Calculated properties

| Compound | Symmetry | Functional | Result |
|---|---|---|---|
| Cs2SrPbCl6 | Fm-3m | PET-MAD-S 1.6+D3(BJ) (machine-learned potential) | unit cell volume 1439 Å³; number of formula units Z 4 |
| WMoO6 | P21/m | r²SCAN+U+rVV10 | volume of the unit cell 196.3 Å³; number of formula units Z 2; volume per atom 12.27 Å³ |
| ZrSi | P21/m | MS-PBEl | volume of the unit cell (Z = 2) 70.58 Å³ |
| cubic WH2 | Fm-3m | r²SCAN | cell volume V 84.72 Å³; number of atoms in the cell 12; volume per atom 7.060 Å³ |
| antiperovskite SnCa3O | Pm-3m | PBEsol | volume of the conventional unit cell 109.2 Å³; number of formula units Z 1; volume per atom 21.84 Å³ |
| Ba3MgNb2O9 | P-3m1 | r²SCANh | unit cell volume 204.5 Å³; number of atoms in the cell 15 |
| Tl2TeCl6 | Fm-3m | PBE | cell volume V 1124 Å³; number of atoms in the cell 36; volume per atom 31.21 Å³ |
| tetragonal BeHg2SeTe2 | I-4m2 | PBEsol | conventional cell volume (Z = 2) 339.1 Å³ |
| monoclinic Sb2SiO5 | P2_1/c | PBEsol | cell volume V (Z = 4) 512.0 Å³; volume per atom 16.00 Å³ |
| zinc blende ZnS | F-43m | PBEsol | unit cell volume (8 atoms) 153.6 Å³; volume per atom 19.20 Å³ |
| monoclinic ZnSnPb2Te4 | Pm | PBEsol | unit cell volume 289.1 Å³; number of formula units Z 1 |
| rhombohedral LuSc2LaO6 | R3 | r²SCAN+D3(BJ)-ATM | conventional cell volume (hexagonal axes, Z = 3) 388.4 Å³; volume per atom 12.95 Å³ |
| tetragonal potassium hydrogen difluoride | - | optB88-vdW | unit cell volume (Z = 4) 213.3 Å³; volume per atom 13.33 Å³ |
| rhombohedral Nb3TiCN3 | R3m | PBEsol | cell volume (hexagonal axes) 249.0 Å³; number of formula units Z 3 |
| cubic AgSe | F-43m | PBE | unit-cell volume (Z = 4) 211.8 Å³ |
| orthorhombic MgCd2Se3 | Immm | PBEsol | cell volume V 261.2 Å³; number of atoms in the cell 12 |